Al2 Fe1 Y1 (Cmcm), double counting: fixed, bands: pbesol, kelvin: 600 | PBEsol+DMFT at 600 K with a fixed double counting, paramagnetic | paramagnetic DMFT band gap: 0.0 eV | m*/m_band (DMFT): 1.80 | linear specific-heat coefficient γ (DMFT, per f.u.): 21.4 mJ/(mol K²) | largest long-time local moment (z component, paramagnetic DMFT): 1.01 Bohr magnetons | largest single-axis instantaneous local moment from dynamical mean-field theory: 1.96 Bohr magnetons